Computed values

[r2SCAN+U+rVV10] NH4V3O7 (space group No. 2): hole effective mass parallel to the layers = 4.2 m_0, valence band DOS mass = 7.5 m_0, NV (300 K) = 5.2e+20 per cm³, ΔE to next VB (same spin) = 0.00 eV, splitting between the highest spin-up and highest spin-down valence states = 2.07 eV
[r2SCAN+rVV10] NpH2F4 (space group P2/m): hole effective mass parallel to the layers = 4.3 m_0, valence band DOS mass = 4.6 m_0, NV (300 K) = 2.5e+20 per cm³, ΔE to next VB (same spin) = 0.14 eV, splitting between the highest spin-up and highest spin-down valence states = 2.75 eV
[r2SCAN+U+rVV10] NiNCl2 (space group No. 12): hole effective mass parallel to the layers = 1.6 m_0, valence band DOS mass = 3.6 m_0, NV (300 K) = 1.7e+20 per cm³, ΔE to next VB (same spin) = 0.00 eV, splitting between the highest spin-up and highest spin-down valence states = 0.66 eV
[r2SCAN+rVV10] InZn2F8 (space group No. 2): hole effective mass parallel to the layers = 4.3 m_0, valence band DOS mass = 6.5 m_0, NV (300 K) = 4.2e+20 per cm³, ΔE to next VB (same spin) = 0.20 eV, splitting between the highest spin-up and highest spin-down valence states = 0.34 eV